Calculated properties

Q: What does r²SCAN give for a neutral missing Pd atom in Pd₅Y₃ (space group No. 63) (Wyckoff position 8g (0.22, 0.78, 0.25), Pd-rich limit)?
A: The unrelaxed defect formation energy is 1.73 eV and the ΔM_net is 0.0 Bohr magnetons.

Task: estimate the r²SCAN result for a neutral missing Ag atom in SnAg₂BaS₄ (space group No. 23) (in the silver-rich limit).
Answer: unrelaxed defect formation energy 0.40 eV